First-principles data

Compound	Space group	Case	Theory	Remark	Result
At1 Cl7 Ti3	Cm	-	r2SCAN+U+rVV10 shifted to the HSE06 gap	-	static refractive index n(0) 2.19; high-frequency relative permittivity 4.79; index of refraction n for 589 nm light 1.94; birefringence Δn at long wavelengths 0.516; birefringence value (Δn) at λ = 589 nm 0.762; direct-transition absorption onset at α = 1 × 10⁴ cm⁻¹ 1.29 eV
Ag3 O4 Sb1	P4₁22	-	r²SCAN	has imaginary modes; without LO-TO splitting	ω_max(Γ) 632 cm^-1
dicalcium silicide (100) with a lead bromide (100) overlayer	-	-	r2SCAN+rVV10 with HSE06 band edges	-	valence band lineup (PbBr₂ measured from Ca₂Si) -2.96 eV
In1 Mg1 Pt2	P4/mmm	-	r²SCAN	-	partial DOS of Pt 5d states at E_F per eV and Pt atom 0.16; partial DOS of In 5s states at E_F per eV and In atom 0.074; partial DOS of In 5p states at E_F per eV and In atom 0.29
Ag1 Al1 P2 S6	C2	-	r2SCAN and r2SCAN+rVV10	signs depend on the cell's orientation	r61 1.72 pm/V; r12 1.71 pm/V; r22 -1.53 pm/V; r32 0.61 pm/V; r43 0.17 pm/V; r52 0.04 pm/V
rock-salt niobium nitride (100)/boron oxide (101̄1), lattice match 2	-	-	r2SCAN+rVV10	-	shortest distance across the interface 1.52 angstrom; interface dipole -0.970 eV
Li3GaSiO5	Pna21	at 600 K	r²SCAN	-	intragrain lattice thermal conductivity along a for a grain size of 100 nm 3.9 W m⁻¹ K⁻¹; intragrain lattice thermal conductivity along b for a grain size of 100 nm 2.8 W m⁻¹ K⁻¹; lattice contribution to the thermal conductivity along c within one grain of size 100 nm 5.2 W m⁻¹ K⁻¹
MnC₂O₄·3H₂O	Pcca	-	r2SCAN+U+rVV10	-	hole effective mass along [001] 29 mₑ
Cu3 Hf4 Ir1	Pmmm	-	r²SCAN	-	total magnetic moment per atom 0.00 Bohr magnetons per atom
Cu2 Hg1 S4 Si1	Pmn2₁	electrons in the conduction band	r2SCAN with spin–orbit coupling	The undoped crystal's own electrons and holes change the coefficient by 10 μV/K or more up to 10¹⁸ per cm³ at 900 K, and the second set's often at heavier doping and lower temperature too. Those values hang on the gap, and on giving electrons and holes the same relaxation time. r2SCAN usually makes a gap too narrow. HSE06 gives these bands a gap of 1.64 eV	(S²σ/τ)_max at T = 300 K 1.9 ×10¹⁰ W/(m K² s); (S²σ/τ)_max at T = 600 K 13 ×10¹⁰ W/(m K² s); (S²σ/τ)_max at T = 900 K 29 ×10¹⁰ W/(m K² s)
NiTa₂O₆ (nickel tantalate)	P321	-	HSE06	-	theoretical bandgap energy 4.37 eV
Fe₃₇Ni₃₆Cr₅Si₁₀B₁₂ metallic glass	-	-	r²SCAN	a learned potential made the glass; some cells are partly ordered	harmonic heat capacity at 100 K 0.243 J/(g K); harmonic heat capacity at 150 K 0.339 J/(g K); harmonic heat capacity at 200 K 0.395 J/(g K); harmonic heat capacity at 250 K 0.429 J/(g K); harmonic heat capacity at 300 K 0.451 J/(g K); harmonic heat capacity at 400 K 0.476 J/(g K)
Fe2 Na2 O1 Se2	I4/mmm	-	r²SCAN	-	energy separation to the next valence band of the same spin 0.16 eV
a-Ge₂₉Se₄₆S₂₅	-	-	r2SCAN+rVV10	a learned potential made the glass	harmonic heat capacity at 100 K 0.230 J/(g K); harmonic heat capacity at 150 K 0.287 J/(g K); harmonic heat capacity at 200 K 0.320 J/(g K); harmonic heat capacity at 250 K 0.339 J/(g K); harmonic heat capacity at 300 K 0.350 J/(g K); harmonic heat capacity at 400 K 0.363 J/(g K)
Br1 Cl4 U1	P1̄	-	r2SCAN+rVV10	-	magnitude of the U spin magnetic moment with spin-orbit coupling 0.99 Bohr magnetons
C3 Ga1 Y3	Pmma	-	r²SCAN	-	theoretical bandgap energy 0.00 eV